DFT results

[r²SCAN] Sc2NiPt3Si4 in #115: absolute value of eQV_zz/h at the nickel nucleus = 14.0 MHz, position of the highest-frequency peak in the nickel NQR spectrum = 7.02 MHz